DFT results

BaFe2HfO6 (R32) | DFT (PBEsol) | volume of the unit cell (hexagonal axes, 30 atoms) 333.3 Å³
PtZn2Ga (P6_3/mmc) | DFT (r2SCAN) | volume of the unit cell 125.3 Å³ | number of formula units Z 2 | volume per atom 15.66 Å³
V3S2Se3Te (Cm) | r2SCAN+D3(BJ) | volume of the unit cell 365.3 Å³ | number of atoms in the cell 18 | volume per atom 20.30 Å³
Mg3Cd3Se4S2 (Cm) | LAK | volume of the unit cell 651.1 Å³ | number of atoms in the cell 24
Sc5CoGa4 (P4/mmm) | SevenNet-0 (machine-learned potential) | volume of the unit cell 184.4 Å³ | number of atoms in the cell 10
WReS4 (C2/m) | rev-vdW-DF2 | volume of the unit cell (24 atoms) 425.6 Å³ | volume per atom 17.73 Å³
HfPdTe4 (P2/m) | rVV10 | volume of the unit cell (Z = 1) 175.5 Å³ | volume per atom 29.26 Å³
InAlSe2 (I-42d) | DFT (PBEsol) | volume of the unit cell (16 atoms) 421.7 Å³ | volume per atom 26.35 Å³
Na3Mg2NbO6 (C2/m) | DFT (r2SCAN) | volume of the unit cell 261.8 Å³ | number of atoms in the cell 24
MgMn6Al3As3 (P-6m2) | DFT (PBE) | volume of the unit cell (Z = 1) 187.6 Å³
Ag2SiTe3 (P2_1/c) | SevenNet-0 (machine-learned potential) | volume of the unit cell 715.8 Å³ | number of atoms in the cell 24
Y3Pd2Al (P4/mmm) | hybrid DFT (HSE06) | volume of the unit cell 134.2 Å³ | number of atoms in the cell 6